compound  symmetry  functional  remark  result  experimental value
Sc6MnNi  Imm2, No. 44  DFT-r2SCAN  -  maximum local magnetic moment 4.06 μ_B; magnetic polarization J 0.17 T; magnitude of the spin polarization at the Fermi level 16 %; FM stabilisation energy against the most favourable competing order 16 meV per magnetic atom  -
NaBa7W8O32  I-4  B3LYP  -  maximum local magnetic moment 0.12 μ_B; magnetic polarization J 0.01 T  -
Ag2Ni3O6  C2/m, No. 12  r²SCAN+U  -  maximum local magnetic moment 1.65 μ_B; magnetic polarization J 0.00 T; FM stabilisation energy against the most favourable competing order -11 meV per magnetic atom  -
Li5Ru4O12  P2/m, No. 10  DFT-r2SCAN  -  maximum local magnetic moment 1.44 μ_B; magnetic polarization J 0.00 T; FM stabilisation energy against the most favourable competing order -94.5 meV per magnetic atom  -
FeCoSb  I4/m, No. 87  DFT-r2SCAN  -  maximum local magnetic moment 2.84 μ_B; magnetic polarization J 0.96 T; magnitude of the spin polarization at the Fermi level 23 %; FM stabilisation energy against the most favourable competing order 44 meV per magnetic atom  -
RbMnO2  I-42d, No. 122  r²SCAN+U  -  maximum local magnetic moment 3.37 μ_B; magnetic polarization J 0.69 T; magnitude of the spin polarization at the Fermi level 100 %; FM stabilisation energy against the most favourable competing order 14 meV per magnetic atom  -
La4Ti5Si4O22  C2/m, No. 12  DFT-HSE06  the magnetic order is undecided  maximum local magnetic moment 0.69 μ_B; magnetic polarization J 0.05 T  -
MnScN2  P4/nmm, No. 129  DFT-r2SCAN  -  maximum local magnetic moment 3.18 μ_B; magnetic polarization J 0.00 T; magnitude of the spin polarization at the Fermi level 0.00 %; FM stabilisation energy against the most favourable competing order -69 meV per magnetic atom  -
CuMn3O4  Cmmm  r²SCAN+U  the magnetic order is undecided  maximum local magnetic moment 4.21 μ_B; magnetic polarization J 0.00 T; magnitude of the spin polarization at the Fermi level 0.00 %; FM stabilisation energy against the most favourable competing order -49 meV per magnetic atom  -
Sc6TcO12  R-3, No. 148  DFT-r2SCAN  the magnetic order is undecided  maximum local magnetic moment 0.55 μ_B; magnetic polarization J 0.00 T; FM stabilisation energy against the most favourable competing order -0.6 meV per magnetic atom  -
TiNbC  P3m1, No. 156  DFT-r2SCAN  the magnetic order is undecided  maximum local magnetic moment 0.19 μ_B; magnetic polarization J 0.19 T; magnitude of the spin polarization at the Fermi level 43 %  -
CuNi4S8  F-43m, No. 216  DFT-r2SCAN  the magnetic order is undecided  maximum local magnetic moment 0.14 μ_B; magnetic polarization J 0.03 T; magnitude of the spin polarization at the Fermi level 26 %; FM stabilisation energy against the most favourable competing order 0.0 meV per magnetic atom  -
CsCl-type MnHg  -  DFT-r2SCAN  -  maximum local magnetic moment 4.25 μ_B; magnetic polarization J 0.00 T; magnitude of the spin polarization at the Fermi level 0.00 %; FM stabilisation energy against the most favourable competing order -55 meV per magnetic atom  ordered moment = 3.9 μB (for Mn, neutron diffraction)
Gd2IrO5  P21, No. 4  DFT-r2SCAN  -  maximum local magnetic moment 6.86 μ_B; magnetic polarization J 0.00 T; FM stabilisation energy against the most favourable competing order -9 meV per magnetic atom  -
SnV2O5  Pmmn, No. 59  r²SCAN+U+rVV10  -  maximum local magnetic moment 0.71 μ_B; magnetic polarization J 0.00 T; FM stabilisation energy against the most favourable competing order -7 meV per magnetic atom  -
La3Sb2O  Pnma, No. 62  r²SCAN+rVV10  the magnetic order is undecided  maximum local magnetic moment 0.02 μ_B; magnetic polarization J 0.02 T; magnitude of the spin polarization at the Fermi level 2 %  -
Y6PdTe2  Pnma  r²SCAN+rVV10  the magnetic order is undecided  maximum local magnetic moment 0.09 μ_B; magnetic polarization J 0.01 T; magnitude of the spin polarization at the Fermi level 6 %  -
RuV2O7  Imma, No. 74  r²SCAN+rVV10  -  maximum local magnetic moment 0.67 μ_B; magnetic polarization J 0.00 T; FM stabilisation energy against the most favourable competing order -94 meV per magnetic atom  -
TmMn6Sn6  P6/mmm, No. 191  DFT-r2SCAN  4f moments left out  maximum local magnetic moment 3.62 μ_B; magnetic polarization J 0.00 T; magnitude of the spin polarization at the Fermi level 0.00 %; FM stabilisation energy against the most favourable competing order -6 meV per magnetic atom  -
Ti3Mn4Al  P4/mmm, No. 123  DFT-r2SCAN  -  maximum local magnetic moment 2.84 μ_B; magnetic polarization J 0.69 T; magnitude of the spin polarization at the Fermi level 49 %  -
CaMgFe2O5  Cmcm, No. 63  r²SCAN+U  -  maximum local magnetic moment 3.89 μ_B; magnetic polarization J 0.00 T; FM stabilisation energy against the most favourable competing order -59 meV per magnetic atom  -
Nb2VO7  C2, No. 5  r²SCAN+U+rVV10  the magnetic order is undecided  maximum local magnetic moment 0.74 μ_B; magnetic polarization J 0.09 T; FM stabilisation energy against the most favourable competing order 0.0 meV per magnetic atom  -
Y7SbS5  Cmcm, No. 63  r²SCAN+rVV10  -  maximum local magnetic moment 0.03 μ_B; magnetic polarization J 0.01 T; magnitude of the spin polarization at the Fermi level 8 %  -
Fe3Al2  Fdd2  DFT-r2SCAN  -  maximum local magnetic moment 2.60 μ_B; magnetic polarization J 1.34 T; magnitude of the spin polarization at the Fermi level 58 %; FM stabilisation energy against the most favourable competing order 70 meV per magnetic atom  -
Fe5Ga2O10  C2, No. 5  r²SCAN+U  -  maximum local magnetic moment 3.95 μ_B; magnetic polarization J 0.89 T; FM stabilisation energy against the most favourable competing order -133.4 meV per magnetic atom  -
Sr8Mo6O21  P1, No. 1  DFT-r2SCAN  -  maximum local magnetic moment 0.80 μ_B; magnetic polarization J 0.00 T; magnitude of the spin polarization at the Fermi level 10 %  -
CdNiFe15Ge7O32  Cm, No. 8  r²SCAN+U  the magnetic order is undecided  maximum local magnetic moment 3.60 μ_B; magnetic polarization J 0.00 T; magnitude of the spin polarization at the Fermi level 0.00 %; FM stabilisation energy against the most favourable competing order -9 meV per magnetic atom  -
Cu2CrO5  I41/a, No. 88  DFT-r2SCAN  -  maximum local magnetic moment 0.57 μ_B; magnetic polarization J 0.00 T; FM stabilisation energy against the most favourable competing order -19 meV per magnetic atom  -
TaMnCo4  F-43m  DFT-r2SCAN  -  maximum local magnetic moment 3.61 μ_B; magnetic polarization J 1.47 T; magnitude of the spin polarization at the Fermi level 38 %; FM stabilisation energy against the most favourable competing order 81 meV per magnetic atom  -
LaVF7  Pmmn, No. 59  r²SCAN+U+rVV10  -  maximum local magnetic moment 0.76 μ_B; magnetic polarization J 0.00 T; FM stabilisation energy against the most favourable competing order -11 meV per magnetic atom  -
CoSnO4  Cmcm, No. 63  r²SCAN+U+rVV10  -  maximum local magnetic moment 2.92 μ_B; magnetic polarization J 0.00 T; FM stabilisation energy against the most favourable competing order -20 meV per magnetic atom  -
Pr2Ni2I  P63/mmc, No. 194  DFT-r2SCAN  4f moments left out; the magnetic order is undecided  maximum local magnetic moment 0.34 μ_B; magnetic polarization J 0.05 T; magnitude of the spin polarization at the Fermi level 45 %; FM stabilisation energy against the most favourable competing order 0.0 meV per magnetic atom  -